{"compound": "In2SeBr6", "space_group": "I4/m", "method": "GGA-PBEsol", "cell volume V (Z = 2) [Å³]": 528.4}